| formula | symmetry | theory | calculated difference between the minimum direct gap and the fundamental gap in mTASK [eV] |
|---|---|---|---|
| CdGaON | Pca21 | mTASK | 0.00 |